DFT results

Crystal & Space group & Functional & Electron mass in the lightest direction [mₑ] & Electron mass in the heaviest direction [mₑ] & Electrons' distance to the next band at their edge [eV] & Electrons' least distance to the next band, among the states near their edge [eV] & Distance from the electrons' edge to the other spin's [eV] & Hole mass in the lightest direction [mₑ] \\
\hline
AlGeSi2Te & R-3m & r²SCAN+rVV10 & 0.34 & 1.21 & 0.20 & 0.01 & 0.00 & 0.16 \\